La<sub>2</sub>PtCu<sub>3</sub> (Pmm2) by r2SCAN meta-GGA → reflectivity (450 nm) 49 %, reflectivity (550 nm) 43 %, reflectivity (633 nm) 50 %, reflectivity (650 nm) 54 %
Nb<sub>3</sub>Au<sub>2</sub> (I4/mmm) by r2SCAN meta-GGA → Bader partial charge averaged over Nb sites 0.63 e, Bader partial charge averaged over Au sites -0.95 e